Simulation summary

Crystal  Space group  System  Method  Remark  Result
tetragonal GaPt2BaSi  P4/nmm  -  DFT (r2SCAN)  -  optical dielectric constant (real part, 633 nm) -4.4; ε2 at 633 nm 12
Cu3PS4  Pmn21  interstitial S, in the growth that favours it most  r2SCAN with HSE06 band edges  further charges may be stable  ΔEf(q = 0) with the Fermi energy at the VBM 2.60 eV; ΔEf(q = -1) with the Fermi energy at the VBM 4.03 eV
AgGa0.233Rh0.767O2  R-3m  randomly substituted solid solution  hybrid DFT (HSE06)  -  band gap from the valence band maximum to the conduction band edge near k = (0, 0.31, 0.95) 2.52 eV
RbK2TeF  P4/mmm  -  DFT (PBEsol)  -  direction-averaged hole mass mh (harmonic mean) 0.604 m0; GH 14.02 GPa; polycrystalline Young's modulus (Hill) 34.62 GPa; elastic tensor component C11 42.13 GPa; elastic tensor component C12 13.82 GPa